Q: What does r2SCAN give for orthorhombic NbRh₆Zn₅ (space group Cmmm)?
A: The volume is 13.7 Å³ per atom.

Task: estimate the r2SCAN+rVV10 result for monoclinic AgMo₂AsS₃ (space group Pm).
Answer: density 5.73 g/cm³, energy above competing phases 98 meV/atom and cohesive energy 4.53 eV/atom

Task: estimate the r2SCAN+U+rVV10 result for TiMoF8 (space group Cmmm).
Answer: density 4.05 g/cm³

Task: estimate the r2SCAN+U and HSE06 result for MgNi4CoO8 (space group P-1).
Answer: static dielectric constant 9.6

Q: What does r2SCAN give for tetragonal Ag₈Cd₁₅Al₈TaO₃₂ (space group I4̄)?
A: The density is 6.19 g/cm³, the energy above competing phases is 163 meV/atom, the cohesive energy is 4.28 eV/atom and the states at Fermi level is 0.06 per eV per atom.

Task: estimate the r2SCAN+rVV10 result for Ba4PI2Br (space group P2/m).
Answer: states at the Fermi level per eV per atom of its element (Ba 5d) 0.75, states at the Fermi level per eV per atom of its element (P 3p) 0.046, states at the Fermi level per eV per atom of its element (I 5p) 0.035 and states at the Fermi level per eV per atom of its element (Br 4p) 0.028

Q: What does r2SCAN+rVV10 give for GST(0001) [P3̄m1] on top of bismuth oxyselenide (103) [I4/mmm]?
A: The work of separation is 0.392 J/m², the shortest distance across is 3.17 Å and the interface dipole is -0.0173 eV.

Q: What does r2SCAN give for the (0001) surface of LaVGe3 (space group P63/mmc) (ending in half a plane of V over LaGe3)?
A: The tensile surface stress averaged over directions is 0.0 N/m.

Task: estimate the r2SCAN result for tetragonal YNi₂Ge₂ (space group I4/mmm).
Answer: percent change of axes for 1 percent of volume (a) 0.34 and percent change of axes for 1 percent of volume (c) 0.32

Task: estimate the r2SCAN result for cubic ThMn₄Sb₁₂ (space group Im3̄).
Answer: volume 25.6 Å³ per atom

Task: estimate the r2SCAN result for monoclinic Li₅SbO₅ (space group C2/m).
Answer: bulk over shear modulus 1.43, longitudinal sound speed 7.33 km/s, transverse sound speed 4.41 km/s, mean sound speed 4.88 km/s, Debye temperature 682 K and minimum lattice thermal conductivity 2.0 W/(m K)

Q: What does r2SCAN with HSE06 band edges give for a sulfur self-interstitial in olivine-type calcium thiosilicate?
A: The emission width at 300 K (hole capture at charge -2) is 0.47 eV.